compound & space group & method & remark & result \\
\hline
tetragonal MgCdZn$_{2}$Se$_{4}$ & P$\bar{4}$2m, No. 111 & SevenNet-0 (machine-learned potential) & - & elastic constant C44 25.00 GPa; Poisson's ratio (Hill average) 0.343; longitudinal speed of sound in a polycrystal 3.999 km/s; transverse speed of sound in a polycrystal 1.955 km/s; elastic Debye temperature 220.8 K \\
LiZrCoSi & F-43m & r²SCAN & - & elastic constant C44 97.81 GPa; Poisson's ratio (Hill average) 0.249; longitudinal speed of sound in a polycrystal 6.850 km/s; transverse speed of sound in a polycrystal 3.959 km/s; elastic Debye temperature 554.3 K \\
tetragonal InAl$_{4}$P$_{4}$As & I$\bar{4}$, No. 82 & MACE-MPA-0 (machine-learned potential) & - & elastic constant C44 56.21 GPa; Poisson's ratio (Hill average) 0.301; Vickers hardness (empirical estimate) 6.234 GPa; longitudinal speed of sound in a polycrystal 6.791 km/s; transverse speed of sound in a polycrystal 3.624 km/s; elastic Debye temperature 428.4 K \\
trigonal Mn$_{2}$Co$_{3}$Si & P$\bar{3}$m1, No. 164 & MACE-MPA-0 (machine-learned potential) & - & elastic constant C44 93.09 GPa; Poisson's ratio (Hill average) 0.258; longitudinal speed of sound in a polycrystal 6.507 km/s; transverse speed of sound in a polycrystal 3.714 km/s; elastic Debye temperature 547.5 K \\
tetragonal CdHg$_{2}$Zn$_{2}$Se$_{5}$ & I$\bar{4}$m2, No. 119 & PET-OMAD-S (machine-learned potential) & - & elastic constant C44 26.07 GPa; Poisson's ratio (Hill average) 0.349; longitudinal speed of sound in a polycrystal 3.455 km/s; transverse speed of sound in a polycrystal 1.662 km/s; elastic Debye temperature 188.0 K \\
tetragonal MgCoGa & I4mm, No. 107 & HSE & doubtful & elastic constant C44 62.26 GPa; Poisson's ratio (Hill average) 0.276; longitudinal speed of sound in a polycrystal 4.729 km/s; transverse speed of sound in a polycrystal 2.630 km/s; elastic Debye temperature 349.7 K \\
rhombohedral CaNi$_{4}$In$_{2}$Sn & R$\bar{3}$m, No. 166 & PET-OMat-S (machine-learned potential) & - & elastic constant C44 20.37 GPa; Poisson's ratio (Hill average) 0.358; longitudinal speed of sound in a polycrystal 3.512 km/s; transverse speed of sound in a polycrystal 1.653 km/s; elastic Debye temperature 213.0 K \\
rhombohedral Mn$_{2}$ZnC & R$\bar{3}$m, No. 166 & PET-OMat-S (machine-learned potential) & - & elastic constant C44 60.77 GPa; Poisson's ratio (Hill average) 0.300; longitudinal speed of sound in a polycrystal 5.938 km/s; transverse speed of sound in a polycrystal 3.176 km/s; elastic Debye temperature 471.9 K \\
tetragonal Ga$_{4}$PAs$_{2}$Sb & P$\bar{4}$2m, No. 111 & GGA-PBEsol & - & elastic constant C44 51.33 GPa; Poisson's ratio (Hill average) 0.249; Vickers hardness (empirical estimate) 6.145 GPa; longitudinal speed of sound in a polycrystal 4.854 km/s; transverse speed of sound in a polycrystal 2.807 km/s; elastic Debye temperature 324.5 K \\
cubic Nb$_{3}$Co & Fm$\bar{3}$m, No. 225 & optB88-vdW & - & elastic constant C44 64.18 GPa; Poisson's ratio (Hill average) 0.324; longitudinal speed of sound in a polycrystal 5.722 km/s; transverse speed of sound in a polycrystal 2.923 km/s; elastic Debye temperature 387.1 K \\
tetragonal CdTl$_{2}$SiSe$_{4}$ & I$\bar{4}$2m, No. 121 & PET-OMat-S (machine-learned potential) & - & elastic constant C44 4.02 GPa; Poisson's ratio (Hill average) 0.355; longitudinal speed of sound in a polycrystal 2.318 km/s; transverse speed of sound in a polycrystal 1.098 km/s; elastic Debye temperature 120.4 K \\
trigonal Ca$_{2}$GeS$_{3}$ & P$\bar{3}$m1, No. 164 & PET-MAD-S 1.6 (machine-learned potential) & - & elastic constant C44 50.11 GPa; Poisson's ratio (Hill average) 0.227; longitudinal speed of sound in a polycrystal 6.121 km/s; transverse speed of sound in a polycrystal 3.637 km/s; elastic Debye temperature 424.9 K \\